Computed values

Calculations on the nickel copper silicide Ni2CuSi (I4/mmm) with rev-vdW-DF2 yield an average volume per atom of 11.0 Å³ per atom.